{"compound": "HfTa3Sn4", "space_group": "Fmmm", "method": "DFT-r2SCAN", "magnetization M [μ_B/atom]": 0.00}
{"compound": "BaSrMgAs2", "space_group": "Cmc2_1", "system": "at a temperature of 600 K", "method": "r2SCAN+rVV10", "median MFP of heat-carrying phonons [nm]": 14, "κ-weighted median phonon speed [km/s]": 2.0, "median relaxation time τ of the heat carriers [ps]": 6.5}
{"compound": "silver cyanide (AgCN)", "space_group": "R3m", "method": "r2SCAN+rVV10", "dE_g/dP [meV/GPa]": -168, "calculated band gap volume deformation potential [eV]": 2.70, "calculated logarithmic volume derivative of the minimum direct bandgap [eV]": 2.69, "bulk modulus B [GPa]": 16.1}
{"compound": "BiSiF7", "space_group": "P2_1", "method": "DFT-r2SCAN", "Raman shift of the strongest line [cm^-1]": 157, "percent area of the most intense Raman band": 12, "absolute Raman scattering efficiency of the strongest line [×10⁻⁹ per cm per sr]": 16, "sum of the scattering efficiencies of all Raman lines [×10⁻⁹ per cm per sr]": 130, "average electronic contribution to the dielectric constant": 2.42}
{"compound": "niobium nitride (NbN)", "space_group": "Pm-3m", "system": "with the lattice vectors of NbO", "method": "rMS-RPBEl", "average DOS within approximately ±0.2 eV of the Fermi level [states/eV per atom]": 0.801}
{"compound": "zinc-blende GaAs", "space_group": "F-43m", "system": "C on As's site next to N on As's site", "method": "DFT-HSE06", "binding energy for Fermi level at the valence band maximum (positive = bound) [eV]": -0.22, "binding energy for Fermi level in the middle of the gap (positive = bound) [eV]": -0.22, "binding energy for Fermi level at the conduction band minimum (positive = bound) [eV]": -0.22, "binding energy for neutral defects (positive = bound) [eV]": -0.22}
{"compound": "Ca12Be17O29", "space_group": "F-43m", "system": "at a temperature of 300 K", "method": "DFT-r2SCAN", "ω at 50% κph accumulation [cm^-1]": 77, "ω at 90% κph accumulation [cm^-1]": 149}
{"compound": "Cu2ZnSnTe3Se", "space_group": "Cm", "system": "(010) face", "method": "r2SCAN+rVV10", "surface energy [J/m²]": 0.51}